Simulation summary

According to r2SCAN with HSE06 band edges, largely disordered Ru₃Ba deposited on HfO₂ (remark: a learned potential made the glass; doubtful) has an E_F − E_v at the interface of 4.283 eV.
According to r2SCAN with spin–orbit coupling, holes in inverse spinel magnesium gallium oxide (Imma, No. 74) has an absolute Seebeck coefficient S(T = 300 K) at doping level N = 1e+18 cm⁻³ of 673 μV K⁻¹, an absolute Seebeck coefficient S(T = 300 K) at doping level N = 1e+19 cm⁻³ of 475 μV K⁻¹, an absolute Seebeck coefficient S(T = 300 K) at doping level N = 1e+20 cm⁻³ of 281 μV K⁻¹ and an absolute Seebeck coefficient S(T = 300 K) at doping level N = 1e+21 cm⁻³ of 120 μV K⁻¹.
According to r2SCAN, ν-samarium orthoborate has a Kurtz–Perry effective second-harmonic generation coefficient d_KP of 0.00 pm/V and a maximum second-order NLO coefficient d for co-polarized fundamental and SH waves of 0.00 pm/V.
At the r2SCAN level, rhombohedral PbMgB₂O₆ (R-3, No. 148) shows a Pb 6s orbital occupancy per atom of 1.0, a barycentre of the filled part of the Pb 6s band referenced to the valence band edge E_v of -7.38 eV, a Pb 6p orbital occupancy per atom of 0.9, a barycentre of the filled part of the Pb 6p band referenced to the valence band edge E_v of -4.14 eV, a B 2p orbital occupancy per atom of 1.0 and a barycentre of the filled part of the B 2p band referenced to the valence band edge E_v of -4.23 eV.